formula, space group, theory, result
Rb2SiOS2, C2/m, r²SCAN with spin–orbit coupling, spin-orbit-induced spin splitting in the valence band 0.00 meV; valence-band linear Rashba/Dresselhaus spin-splitting coefficient 0.00 eV Å; spin-orbit-induced spin splitting in the conduction band 0.00 meV; linear spin-splitting coefficient of the conduction band 0.00 eV Å
C12H12O4, P21, r²SCAN with spin–orbit coupling, spin-orbit-induced spin splitting in the valence band 0.00 meV; spin-orbit-induced spin splitting in the conduction band 0.00 meV